Computed values

V3CAs (space group Cmcm) was studied in DFT (r2SCAN), where its bulk modulus equals 201 GPa.
Within DFT (PBEsol), C49 HfSi2 (space group Cmcm) is found to have a bulk modulus of 140 GPa.